Calculated properties

Y3InO (P-1) was studied in r2SCAN+rVV10, where its cohesive energy per atom equals 5.25 eV/atom and its density equals 5.16 g cm⁻³.
Within r2SCAN meta-GGA, CePuPS (R3m) is found to have a cohesive energy per atom of 5.33 eV/atom, a density of 7.76 g cm⁻³ and a formation energy with SOC of -1.948 eV/atom.
Na2UNpN4 (P2/m) was studied in r2SCAN meta-GGA, where its cohesive energy per atom equals 5.09 eV/atom, its density equals 8.03 g cm⁻³ and its formation energy with SOC equals -1.237 eV/atom.
Within r2SCAN meta-GGA, Na3CrNp2N6 (C2/m) is found to have a cohesive energy per atom of 4.60 eV/atom, a density of 7.18 g cm⁻³ and a formation energy with SOC of -0.968 eV/atom.